Calculations on LaHfPt (space group P4/nmm) with r²SCAN yield an electric field gradient asymmetry η at the lanthanum nucleus of 0.00 and an electric field gradient asymmetry η at the hafnium nucleus of 0.00.